DFT results

formula; space group; method; formation energy [eV per atom]
V3Ru2Rh; P4/mmm; r²SCAN; -0.30